Ni3 Si2 [Pnma]
functional: DFT (r2SCAN)
ΔEf: -0.47 eV atom⁻¹
experiment: Ni3 Si2 (Cmc21): formation enthalpy -232.3 kJ/mol, or -0.4815 eV/atom (298 K)

Pa1 Se6 Tl2 U2 [C2/m]
functional: r2SCAN+rVV10
electron effective mass mn* (density of states): 2.5 m_e
Nc at 300 K: 9.7e+19 cm⁻³
ΔE to next CB (same spin): 0.01 eV
energy distance to the bottom of the conduction band of opposite spin: 0.41 eV
effective mass of a hole (m*h): 13 m_e
hole DOS effective mass: 15 m_e

As4 Cd2 Ge1 Si1 [I4̄], (110) slab
functional: r2SCAN+rVV10
surface energy γ: 0.74 J/m^2

InBP2 [R3m], (11-20) surface, 7.3 Å film
functional: DFT-PBEsol
valence band maximum below the vacuum level: 5.10 eV

trigonal SnS₂(0001)/monoclinic Nb₂O₅(001) stack
functional: r2SCAN+rVV10
work of separation W_sep: 0.219 J/m^2
shortest interatomic distance across the interface: 2.89 Å
interface dipole potential: -0.0499 eV

Ca2 Sn1 Zn1 [Fm3̄m]
functional: DFT (r2SCAN)
remark: metallic, and in good metals electrons carry most of the heat
bulk modulus divided by modulus of rigidity: 1.26
speed of sound (longitudinal): 4.38 km s⁻¹
S-wave velocity VS: 2.72 km s⁻¹
Debye sound velocity vD: 3.00 km s⁻¹
ΘD: 300 K
minimum lattice thermal conductivity: 0.61 W/m·K

Li2 Mg1 Si1 [P4̄3m]
functional: DFT (r2SCAN)
remark: signs depend on the cell's orientation
e14: -0.16 C m⁻²

Ni1 Te1 W1 [P3m1]
functional: r2SCAN+rVV10
average DOS within approximately ±0.2 eV of the Fermi level: 0.731 states/eV per atom
average vF: 2.868 10⁵ m/s
VRH shear modulus G: 43.21 GPa
E_VRH: 116.1 GPa
C11: 181.5 GPa
C12: 70.86 GPa